compound, space group, theory, result
HfTi3, P63/mmc, r²SCAN, volume of the conventional unit cell 148.7 Å³; number of atoms in the cell 8
LiMgPtAuSb2, Pmm2, r2SCAN+rVV10, unit cell volume 124.4 Å³; number of atoms in the cell 6
VPt, P4/mmm, PBEsol, volume of the conventional unit cell (2 atoms) 27.55 Å³
Ba2 La1 S3, #164, LDA, volume of the conventional unit cell (6 atoms) 168.8 Å³
spinel ZnSc2S4, -, r2SCAN+D3, conventional cell volume (56 atoms) 1137 Å³; volume per atom 20.30 Å³
Al1 Hg1 In1 Se4, #82, r2SCAN+rVV10, cell volume V 382.6 Å³; number of formula units Z 2
Y3Au2Zn, P4/mmm, PET-OMAD-S (machine-learned potential), unit cell volume 133.2 Å³; number of formula units Z 1; volume per atom 22.19 Å³
Au1 Ga2 Ni1, #164, r²SCAN, cell volume (4 atoms) 64.60 Å³
TiV2O6, Cm, r2SCAN+U+rVV10, volume of the conventional unit cell 194.6 Å³; number of formula units Z 2
2H-zinc(II) sulfide, -, PBE+D3, unit-cell volume (Z = 2) 78.03 Å³
Ag2 As2 Hg1 S6 Zn1, #1, r²SCAN, conventional cell volume 262.7 Å³; number of atoms in the cell 12; volume per atom 21.89 Å³
Ca2 I1 Sb1, #166, PBEsol, unit cell volume (hexagonal axes) 399.6 Å³; number of atoms in the cell 12; volume per atom 33.30 Å³
Ca3 Ga2 Sb4, #15, r2SCAN+rVV10, unit cell volume (36 atoms) 1053 Å³; volume per atom 29.25 Å³
HfNbN2, Pbcm, r²SCAN, volume of the conventional unit cell (Z = 4) 178.1 Å³; volume per atom 11.13 Å³
BaSrHfNbO6, F-43m, r²SCAN, volume of the unit cell 554.8 Å³; number of atoms in the cell 40
CsTeO2F, Cm, r2SCAN+rVV10, unit cell volume 203.4 Å³; number of formula units Z 2; volume per atom 20.34 Å³